[r2SCAN] Ag5Ga2Al2 in #12: occupation n_3p per Al atom = 2.4, centre of gravity of the occupied Al 3p states with respect to the Fermi energy = -4.15 eV
[r2SCAN] HfTa(AsO4)3 in #161: occupation n_5d per Hf atom = 1.7, occupied Hf 5d band centre relative to the VBM = -3.21 eV, occupation n_5d per Ta atom = 2.3, occupied Ta 5d band centre relative to the VBM = -3.99 eV, occupation n_4s per As atom = 0.5, occupied As 4s band centre relative to the VBM = -8.60 eV
[r2SCAN+rVV10] YSbAs2 in Pm: occupation n_4p per As atom = 3.8, centre of gravity of the occupied As 4p states with respect to the Fermi energy = -2.88 eV
[r2SCAN] CoNiSi in #62: occupation n_3d per Co atom = 7.9, centre of gravity of the occupied Co 3d states with respect to the Fermi energy = -2.38 eV, occupation n_3d per Ni atom = 8.9, centre of gravity of the occupied Ni 3d states with respect to the Fermi energy = -2.70 eV, occupation n_3p per Si atom = 3.1, centre of gravity of the occupied Si 3p states with respect to the Fermi energy = -5.07 eV
[r2SCAN+rVV10] VSe3 in P21/m: occupation n_3d per V atom = 3.8, occupied V 3d band centre relative to the VBM = -1.92 eV, occupation n_4p per Se atom = 4.3, occupied Se 4p band centre relative to the VBM = -3.45 eV
[r2SCAN] Ti8Zn in #139: occupation n_3d per Ti atom = 3.0, centre of gravity of the occupied Ti 3d states with respect to the Fermi energy = -1.18 eV, occupation n_3d per Zn atom = 9.9, centre of gravity of the occupied Zn 3d states with respect to the Fermi energy = -6.96 eV
[r2SCAN+rVV10] BaNiIn in #11: occupation n_5p per Ba atom = 5.9, centre of gravity of the occupied Ba 5p states with respect to the Fermi energy = -14.01 eV, occupation n_3d per Ni atom = 9.0, centre of gravity of the occupied Ni 3d states with respect to the Fermi energy = -1.57 eV, occupation n_5s per In atom = 1.4, centre of gravity of the occupied In 5s states with respect to the Fermi energy = -5.44 eV
[r2SCAN] PdGaO2 in R-3m: occupation n_2p per O atom = 4.9, centre of gravity of the occupied O 2p states with respect to the Fermi energy = -4.91 eV